- TiCr₂Rb₂Se₆ (C2/m): r²SCAN+rVV10 mean spins with what they induce (Cr) 3 μB
- double perovskite IrNiLa₂O₆, (11-3) surface, O termination above 3 O: DFT (r2SCAN) work function 4.5 eV
- BaHf5Sn3 (I4/mmm): DFT (r2SCAN) volume 27 Å³/atom
- Al₅CuO₈ (F-43m): MACE-MPA-0 (machine-learned potential) shear modulus (Hill average) 94.55 GPa, Young's modulus (Hill average) 246.6 GPa, elastic constant C11 300.9 GPa, elastic constant C12 163.8 GPa, elastic constant C44 117.3 GPa, highest zone-centre vibration of the computed cell 762.2 cm⁻¹
- amorphous TiO2, C on O's site: hybrid DFT (HSE06) (remark: this method missed its lab check; a learned potential made the glass) standard deviation over sites of the vertical level above valence band (charge +1 to +2) 0.31 eV, standard deviation over sites of the vertical level above valence band (charge +1 to 0) 0.21 eV, standard deviation over sites of the vertical level above valence band (charge 0 to +1) 0.33 eV, standard deviation over sites of the vertical level above valence band (charge -2 to -1) 0.36 eV
- GeS₂ (P4₂/nmc), Ge-site In, 1 in every 18 substituted: HSE06+D3(BJ) (remark: doubtful) net spin moment of the cell 1 μB
- AlFeAg₂O₄ (P-3m1): r²SCAN+U and PBEsol+U static dielectric constant 14
- MoZnMg₂N₄ (I-42m): DFT (r2SCAN) bulk over shear modulus 2.20, longitudinal sound speed 7.15 km/s, transverse sound speed 3.81 km/s, mean sound speed 4.25 km/s, Debye temperature 545 K, minimum lattice thermal conductivity 1.5 W/(m K)
- AlSb (P4₂/mnm), neutral interstitial He, 32-site supercell: hybrid DFT (HSE06) theoretical widest gap near the Fermi level 1.294 eV, theoretical gap between filled and empty levels 1.294 eV; vs measured: undoped AlSb (sphalerite, F-43m): band gap = 1.6 eV (298 K)
- a-Si:H (49 at.% H, mass density 1.760 g cm⁻³): DFT (r2SCAN) (remark: a learned potential made the glass) static dielectric constant 8.494
- NpTl₃I₂Br₆ (C2/m): r²SCAN+U field gradient Vzz (I) 60.4 ×10²¹ V/m², field gradient's asymmetry (I) 0.12, quadrupole coupling size (I) 1004 MHz, highest NQR line (I) 300 MHz
- CuCa₂SrF₈ (P-1): hybrid DFT (HSE06) theoretical least direct gap 5.46 eV